First-principles data

Q: What does r²SCAN+rVV10 give for HfAuGeSi (P4/nmm, No. 129) (fixed HfCuGeSi cell)?
A: The density of states within about 0.2 eV of the Fermi level is 0.346 states/eV per atom.